First-principles data

Y$_2$Pd$_2$O$_5$ (space group P4$_2$/m) (at 600 K) was studied in DFT (r2SCAN), where its median mean free path of heat carriers equals 19 nm, its median heat-carrier speed equals 3.7 km/s and its median τ of heat-carrying phonons equals 4.9 ps. Zn3GaRhO6 (space group R3m) (at 300 K) was studied in DFT (r2SCAN), where its median mean free path of heat carriers equals 71 nm, its median heat-carrier speed equals 3.2 km/s and its median τ of heat-carrying phonons equals 24 ps. Ba$_2$MgO$_3$ (space group C2/c) (at 300 K) was studied in DFT (r2SCAN), where its median mean free path of heat carriers equals 26 nm, its median heat-carrier speed equals 2.5 km/s and its median τ of heat-carrying phonons equals 7.9 ps. CaMnP2O7 (space group P-1) (at 600 K) was studied in r2SCAN+U, where its median mean free path of heat carriers equals 2.7 nm, its median heat-carrier speed equals 2.8 km/s and its median τ of heat-carrying phonons equals 0.91 ps.